Simulation summary

DFT-r2SCAN run on Zr6CBi (R-3) finished: energy above hull = 68 meV/atom, cohesive energy = 5.88 eV/atom, states at Fermi level = 0.42 per eV per atom, unenhanced Sommerfeld coefficient = 7.92 mJ/(mol K²), density = 7.44 g/cm³, formation energy with spin-orbit coupling = -0.363 eV/atom
DFT-r2SCAN run on LiCuPu2S5 (Cmc21) finished: energy above hull = 39 meV/atom, cohesive energy = 4.47 eV/atom, states at Fermi level = 0.63 per eV per atom, unenhanced Sommerfeld coefficient = 13.41 mJ/(mol K²), density = 7.09 g/cm³, formation energy with spin-orbit coupling = -1.502 eV/atom
DFT-r2SCAN run on RuMg4 (I4/m) finished: energy above hull = 51 meV/atom, cohesive energy = 2.65 eV/atom, states at Fermi level = 0.43 per eV per atom, unenhanced Sommerfeld coefficient = 5.00 mJ/(mol K²), density = 3.53 g/cm³
DFT-r2SCAN run on PtErGe2 (Immm) (remark: 4f levels left out) finished: energy above hull = 21 meV/atom, states at Fermi level = 0.26 per eV per atom, unenhanced Sommerfeld coefficient = 2.44 mJ/(mol K²), density = 11.1 g/cm³, formation energy with spin-orbit coupling = -0.894 eV/atom
DFT-r2SCAN run on La2AgAu (Pmc21) finished: energy above hull = 0.0 meV/atom, cohesive energy = 4.12 eV/atom, states at Fermi level = 0.62 per eV per atom, unenhanced Sommerfeld coefficient = 5.80 mJ/(mol K²), density = 8.61 g/cm³, formation energy with spin-orbit coupling = -0.602 eV/atom
DFT-r2SCAN run on RuCrTa2 (P4/mmm) finished: energy above hull = 0.0 meV/atom, cohesive energy = 6.71 eV/atom, states at Fermi level = 0.29 per eV per atom, unenhanced Sommerfeld coefficient = 2.72 mJ/(mol K²), density = 14.14 g/cm³, formation energy with spin-orbit coupling = -0.299 eV/atom
DFT-r2SCAN run on VTaGe (Pnma) finished: energy above hull = 0.0 meV/atom, cohesive energy = 5.98 eV/atom, states at Fermi level = 0.38 per eV per atom, unenhanced Sommerfeld coefficient = 2.64 mJ/(mol K²), density = 11.14 g/cm³, formation energy with spin-orbit coupling = -0.474 eV/atom
DFT-r2SCAN run on AgCaGe (Pnma) finished: energy above hull = 0.0 meV/atom, cohesive energy = 3.48 eV/atom, states at Fermi level = 0.29 per eV per atom, unenhanced Sommerfeld coefficient = 2.01 mJ/(mol K²), density = 5.70 g/cm³
DFT-r2SCAN run on Mn5Ge (Cmmm) finished: energy above hull = 23 meV/atom, cohesive energy = 3.42 eV/atom, states at Fermi level = 0.66 per eV per atom, unenhanced Sommerfeld coefficient = 9.30 mJ/(mol K²), density = 6.90 g/cm³
DFT-r2SCAN run on ZnNi4Y (F-43m) finished: energy above hull = 16 meV/atom, cohesive energy = 4.37 eV/atom, states at Fermi level = 0.62 per eV per atom, unenhanced Sommerfeld coefficient = 8.70 mJ/(mol K²), density = 8.05 g/cm³
DFT-r2SCAN run on Mg3CoPt12 (P4/mmm) finished: energy above hull = 0.0 meV/atom, cohesive energy = 5.38 eV/atom, states at Fermi level = 0.79 per eV per atom, unenhanced Sommerfeld coefficient = 29.8 mJ/(mol K²), density = 17.14 g/cm³, formation energy with spin-orbit coupling = -0.477 eV/atom
DFT-r2SCAN run on Mg4VPt5 (P4/mmm) finished: energy above hull = 31 meV/atom, cohesive energy = 4.83 eV/atom, states at Fermi level = 0.34 per eV per atom, unenhanced Sommerfeld coefficient = 7.9 mJ/(mol K²), density = 12.2 g/cm³, formation energy with spin-orbit coupling = -0.803 eV/atom
DFT-r2SCAN run on Pt8Fe (I4/mmm) finished: energy above hull = 0.0 meV/atom, cohesive energy = 5.74 eV/atom, states at Fermi level = 0.84 per eV per atom, unenhanced Sommerfeld coefficient = 17.73 mJ/(mol K²), density = 19.86 g/cm³, formation energy with spin-orbit coupling = -0.155 eV/atom
DFT-r2SCAN run on Ti8Hf (I4/mmm) finished: energy above hull = 104 meV/atom, cohesive energy = 4.77 eV/atom, states at Fermi level = 1.55 per eV per atom, unenhanced Sommerfeld coefficient = 32.76 mJ/(mol K²), density = 5.78 g/cm³, formation energy with spin-orbit coupling = 0.095 eV/atom
DFT-r2SCAN run on AuCu3-type In3Sc (Pm-3m) finished: energy above hull = 0.0 meV/atom, cohesive energy = 3.20 eV/atom, states at Fermi level = 0.52 per eV per atom, unenhanced Sommerfeld coefficient = 4.88 mJ/(mol K²), density = 7.14 g/cm³
DFT-r2SCAN run on Au3FeTi8 (P4/mmm) finished: energy above hull = 75 meV/atom, cohesive energy = 4.67 eV/atom, states at Fermi level = 0.47 per eV per atom, unenhanced Sommerfeld coefficient = 13.3 mJ/(mol K²), density = 8.78 g/cm³, formation energy with spin-orbit coupling = -0.318 eV/atom
DFT-r2SCAN run on RuBa2O5 (P4/mmm) finished: energy above hull = 72 meV/atom, cohesive energy = 5.17 eV/atom, states at Fermi level = 0.12 per eV per atom, unenhanced Sommerfeld coefficient = 2.32 mJ/(mol K²), density = 5.69 g/cm³
r2SCAN+rVV10 run on PdAg3Br6Cl2 (C2/m) finished: energy above hull = 26 meV/atom, cohesive energy = 2.53 eV/atom, states at Fermi level = 0.56 per eV per atom, unenhanced Sommerfeld coefficient = 15.7 mJ/(mol K²), density = 5.33 g/cm³
DFT-r2SCAN run on cubic Laves phase Rh2Y finished: energy above hull = 0.0 meV/atom, cohesive energy = 5.77 eV/atom, states at Fermi level = 0.48 per eV per atom, unenhanced Sommerfeld coefficient = 3.36 mJ/(mol K²), density = 9.28 g/cm³
DFT-r2SCAN run on Ni2CoMn (P4/mmm) finished: energy above hull = 51 meV/atom, cohesive energy = 4.44 eV/atom, states at Fermi level = 0.50 per eV per atom, unenhanced Sommerfeld coefficient = 4.72 mJ/(mol K²), density = 8.41 g/cm³
DFT-r2SCAN run on Y2Sc3 (I4/mmm) finished: energy above hull = 79 meV/atom, cohesive energy = 3.99 eV/atom, states at Fermi level = 0.89 per eV per atom, unenhanced Sommerfeld coefficient = 10.50 mJ/(mol K²), density = 3.62 g/cm³
DFT-r2SCAN run on CuRh6Ti5 (Immm) finished: energy above hull = 15 meV/atom, cohesive energy = 5.75 eV/atom, states at Fermi level = 0.72 per eV per atom, unenhanced Sommerfeld coefficient = 20.5 mJ/(mol K²), density = 8.85 g/cm³
DFT-r2SCAN run on Ag3LaCa2 (P4/mmm) finished: energy above hull = 28 meV/atom, cohesive energy = 3.06 eV/atom, states at Fermi level = 0.83 per eV per atom, unenhanced Sommerfeld coefficient = 11.70 mJ/(mol K²), density = 5.79 g/cm³
DFT-r2SCAN run on Hf3Cu4Ga4 (Immm) finished: energy above hull = 3 meV/atom, cohesive energy = 4.59 eV/atom, states at Fermi level = 0.29 per eV per atom, unenhanced Sommerfeld coefficient = 7.5 mJ/(mol K²), density = 10.46 g/cm³, formation energy with spin-orbit coupling = -0.407 eV/atom